Computed values

| formula | symmetry | case | method | remark | result |
|---|---|---|---|---|---|
| Sr3P2 (strontium phosphide) | Ia-3, no. 206 | at 600 K | r2SCAN+rVV10 | - | frequency below which heat is carried (90%) 75 cm-1 |
| Mg2Pd3Ga2 | C2/m, no. 12 | - | r2SCAN | - | quadrupole coupling size (Ga) 35.3 MHz; highest NQR line (Ga) 17.7 MHz |
| ZnRh2O4 | Fd-3m | interstitial O | HSE06 | further charges may be stable | transition level above valence band (0/-2) 2.67 eV; transition level below conduction band (0/-2) 0.23 eV |
| Ga3AsTe2Se | Cm, no. 8 | - | HSE06 with spin–orbit coupling | - | undoped conductivity over relaxation time (best conducting, 900 K) 0.0022 ×10¹⁸ per Ω m s; undoped conductivity over relaxation time (second, 900 K) 0.0020 ×10¹⁸ per Ω m s; undoped conductivity over relaxation time (third, 900 K) 0.0012 ×10¹⁸ per Ω m s |